DFT results

When NbBiO4 (#52) is calculated with HSE06, the magnetic moment per atom is 0.0 Bohr magnetons per atom.
When Mo3Nb3In2O12 (#25) is calculated with r²SCAN, the magnetic moment per atom is 0.0 Bohr magnetons per atom.
When Hf2GaInN2Cl2 (#147) is calculated with r²SCAN+rVV10, the magnetic moment per atom is 0.0 Bohr magnetons per atom.
We ran r²SCAN+rVV10 on NpLiRb2Cl6 (#225) and found that its magnetic moment per atom is 0.4 Bohr magnetons per atom.
We ran HSE12s on CoPdNi2N (P4/mmm) and found that its magnetic moment per atom is 0.8 Bohr magnetons per atom.
We ran r²SCAN+rVV10 on BiSn2Ba2 (#65) and found that its magnetic moment per atom is 0.0 Bohr magnetons per atom.
We ran PBEsol+SOC on Au4CoRu4 (#139) and found that its magnetic moment per atom is 0.4 Bohr magnetons per atom.
When CoNa6Br8 (#225) is calculated with r²SCAN, the magnetic moment per atom is 0.0 Bohr magnetons per atom.
When CoNi4La (#65) is calculated with PBEsol, the magnetic moment per atom is 0.4 Bohr magnetons per atom.
When Al7ZnAg8O16 (#166) is calculated with r²SCAN, the magnetic moment per atom is 0.0 Bohr magnetons per atom.
We ran AM05 on CrMnB2 (#38) (using the WCrB2 cell parameters) and found that its magnetic moment per atom is 0.6 Bohr magnetons per atom.
We ran r²SCAN+U on Y2CeRb3O6 (#12) and found that its magnetic moment per atom is 0.1 Bohr magnetons per atom.